Calculated properties

Crystal; Space group; Method; Result
BaPdIrO6; P312; r2SCAN; "rate of change of the band gap with pressure -3.7 meV/GPa; calculated hydrostatic deformation potential of the gap (dE_g/dlnV) 0.35 eV; calculated slope of the minimum direct gap vs. ln(V/V_0) -0.04 eV; d ln μ/d ln V of the magnetic moment μ 0.13; incompressibility K 93.5 GPa"
In1 Se3 Y1; P3m1, no. 156; r²SCAN+rVV10; "rate of change of the band gap with pressure 104 meV/GPa; calculated hydrostatic deformation potential of the gap (dE_g/dlnV) -3.52 eV; calculated slope of the minimum direct gap vs. ln(V/V_0) -3.52 eV; incompressibility K 33.9 GPa"
Cd4ZnSe5; R3m; r²SCAN+rVV10; "rate of change of the band gap with pressure 36.8 meV/GPa; calculated hydrostatic deformation potential of the gap (dE_g/dlnV) -2.05 eV; calculated slope of the minimum direct gap vs. ln(V/V_0) -2.05 eV; incompressibility K 55.7 GPa"
Ca2 La1 O6 Ta1; R-3, no. 148; r2SCAN; "rate of change of the band gap with pressure 4.7 meV/GPa; calculated hydrostatic deformation potential of the gap (dE_g/dlnV) -0.62 eV; calculated slope of the minimum direct gap vs. ln(V/V_0) -0.68 eV; incompressibility K 132 GPa"